Calculated properties

At the r²SCAN+rVV10 level, Er6CoBr10 [P-1] shows a hole effective density of states (Nv) at 300 K of 7.5e+19 cm⁻³, a ΔE to next VB (same spin) of 0.16 eV and a depth of the opposite-spin valence-band top below the VBM of 0.13 eV.

At the r²SCAN+rVV10 level, RbMgNpTe3 [No. 63] shows a hole effective density of states (Nv) at 300 K of 3.4e+19 cm⁻³, a ΔE to next VB (same spin) of 0.00 eV and a depth of the opposite-spin valence-band top below the VBM of 1.05 eV.

At the r²SCAN+U level, Mn6O7F5 [No. 1] shows a hole effective density of states (Nv) at 300 K of 3.3e+20 cm⁻³, a ΔE to next VB (same spin) of 0.14 eV and a depth of the opposite-spin valence-band top below the VBM of 0.41 eV.

According to r²SCAN+U, LaBiMn2O6 [No. 26] has a hole effective density of states (Nv) at 300 K of 1.4e+20 cm⁻³, a ΔE to next VB (same spin) of 0.50 eV and a depth of the opposite-spin valence-band top below the VBM of 1.29 eV.

At the r²SCAN+U level, RbKCrO3 [P-1] shows a hole effective density of states (Nv) at 300 K of 5.6e+20 cm⁻³, a ΔE to next VB (same spin) of 0.26 eV and a depth of the opposite-spin valence-band top below the VBM of 1.70 eV.

According to r²SCAN+rVV10, SrPuCl4 [C2/c] has a hole effective density of states (Nv) at 300 K of 2.4e+21 cm⁻³ and a ΔE to next VB (same spin) of 0.00 eV.

At the r2SCAN meta-GGA level, Cu3B2P2O9(HPO4)(OH)2 [No. 9] shows a hole effective density of states (Nv) at 300 K of 9.8e+20 cm⁻³, a ΔE to next VB (same spin) of 0.00 eV and a depth of the opposite-spin valence-band top below the VBM of 0.41 eV.

At the r2SCAN meta-GGA level, NaNpO3 [Cc] shows a hole effective density of states (Nv) at 300 K of 4.2e+20 cm⁻³, a ΔE to next VB (same spin) of 0.14 eV and a depth of the opposite-spin valence-band top below the VBM of 1.71 eV.